Q: What does DFT (r2SCAN) give for SrMg10Pd2 (#69)?
A: The ρλ product along the least favorable axis is 18.0 ×10⁻¹⁶ Ω m².

Task: estimate the hybrid DFT (HSE06) result for Rb2PbO3 (Cmc21).
Answer: computed direct band gap 2.82 eV

Task: estimate the r2SCAN+U+rVV10 result for K2TlTiBr6 (#2).
Answer: CBM effective mass 3.20 mₑ

Q: What does DFT (r2SCAN) give for Ti4VMn5 (#123)?
A: The interband part of Im ε(ω) at a photon energy of 0.5 eV is 60, the interband part of Im ε(ω) at a photon energy of 0.75 eV is 53, the interband part of Im ε(ω) at a photon energy of 1 eV is 31, the interband part of Im ε(ω) at a photon energy of 1.25 eV is 22, the interband part of Im ε(ω) at a photon energy of 1.5 eV is 21 and the interband part of Im ε(ω) at a photon energy of 2 eV is 17.

Task: estimate the HSE06+SOC result for holes in Ba2NF (R-3m).
Answer: absolute Seebeck coefficient S(T = 300 K) at doping level N = 1e+18 cm⁻³ 787 μV K⁻¹, absolute Seebeck coefficient S(T = 300 K) at doping level N = 1e+19 cm⁻³ 589 μV K⁻¹, absolute Seebeck coefficient S(T = 300 K) at doping level N = 1e+20 cm⁻³ 391 μV K⁻¹ and absolute Seebeck coefficient S(T = 300 K) at doping level N = 1e+21 cm⁻³ 198 μV K⁻¹

Task: estimate the r2SCAN+rVV10 result for Ca2Si (#189).
Answer: modulus of rigidity (G) 29 GPa and elastic modulus (E) 70 GPa

Task: estimate the HSE06+SOC result for holes in LiY3Si2O8F2 (#15) (remark: The holes are so heavy that they may hop rather than move in bands, which the calculation assumes).
Answer: absolute Seebeck coefficient S(T = 900 K) at doping level N = 1e+18 cm⁻³ 815 μV K⁻¹, absolute Seebeck coefficient S(T = 900 K) at doping level N = 1e+19 cm⁻³ 617 μV K⁻¹, absolute Seebeck coefficient S(T = 900 K) at doping level N = 1e+20 cm⁻³ 419 μV K⁻¹ and absolute Seebeck coefficient S(T = 900 K) at doping level N = 1e+21 cm⁻³ 222 μV K⁻¹

Task: estimate the DFT (r2SCAN) result for Ni2Ir (#63).
Answer: site magnetic moment (max.) 0.80 μ_B, magnetization 0.64 T, unsigned degree of spin polarisation at E_F 37 % and energy gain of the FM state over the most stable alternative spin configuration 4 meV per magnetic atom

Q: What does r2SCAN+rVV10 give for MgGeN2(100)/TbAsO4(110)?
A: The work of separation W_sep is 1.72 J/m2, the shortest interfacial contact distance is 1.74 angstrom and the interface dipole potential step ΔV is -1.20 eV.

Task: estimate the r2SCAN+rVV10 result for NaAt·2H2O (#2).
Answer: average net Bader charge per Na atom 0.88 e, average net Bader charge per O atom -1.25 e, average net Bader charge per H atom 0.58 e and average net Bader charge per At atom -0.71 e

Q: What does Boltzmann equation in r2SCAN+rVV10, with Ag's mass set to 197 give for AgAlTe2 (I-42d) (temperature: 300, mass of: Ag, mass: 197.0)?
A: The relative coherence contribution to the lattice thermal conductivity at 300 K (BTE, r2SCAN, one element's mass changed) is 6.75 %, the four-phonon contribution to the total scattering rate of heat-carrying phonons at 300 K with one element's mass modified (BTE, r2SCAN) is 25.1 %, the phonon mean free path at 50% cumulative lattice thermal conductivity at 300 K (BTE, r2SCAN, one element's mass changed) is 49.0 nm, the κ_L along a at 300 K (BTE, r2SCAN, one element's mass modified) is 1.06 W/m-K, the b-direction κ_ph at 300 K from the Peierls–Boltzmann equation at the r²SCAN level, with one element assigned a different atomic mass is 1.06 W/m-K and the κ_ph ∥ c (300 K, phonon BTE, DFT-r2SCAN, modified mass for one element) is 0.96 W/m-K.

Task: estimate the r2SCAN shifted to the HSE06 gap result for GaRuF6 (#148).
Answer: direct-transition absorption onset at α = 1 × 10⁴ cm⁻¹ 2.85 eV, computed E_onset − E_g 0.05 eV, direct-transition absorption onset at α = 10 × 10⁴ cm⁻¹ 4.52 eV, direct absorption coefficient at 589 nm 0.00 per μm and ideal PCE at 0.5 μm absorber thickness (direct transitions only) 2.2 %